First-principles data

Q: What does HSE06 with spin-orbit coupling where it matters, at 300 K give for ZnAl2As2Te in Pmn21?
A: The valence-band DOS effective mass m$_d$* from HSE06 is 0.54 m_e.